Simulation summary

Y$_6$WO$_{12}$ in R-3 (+2.4% uniaxial strain along [0001]) was studied in HSE06+BSE, where its binding energy of the lowest direct exciton equals 1.137 eV, its energy of the lowest bright exciton equals 4.126 eV and its refractive index at 589 nm with excitons equals 2.151. Within r2SCAN+rVV10, Pd$_2$VTe$_3$ in P2$_1$/m is found to have a states at the Fermi level per eV per atom of its element (Pd 4d) of 0.35, a states at the Fermi level per eV per atom of its element (V 3d) of 0.85, a states at the Fermi level per eV per atom of its element (Te 5s) of 0.008 and a states at the Fermi level per eV per atom of its element (Te 5p) of 0.47.